At the derived from r2SCAN and from the RPA on formation and cohesion (on r2SCAN's orbitals) level, Ag₂GaAlTe₄ (I4̄) shows a discrepancy in energy of formation between the random-phase approximation and the exchange-correlation functional of 0.02 eV atom⁻¹. According to derived from r2SCAN and from the RPA on formation and cohesion (on r2SCAN's orbitals), Ge2Te3 (C2) has a discrepancy in energy of formation between the random-phase approximation and the exchange-correlation functional of 0.02 eV atom⁻¹.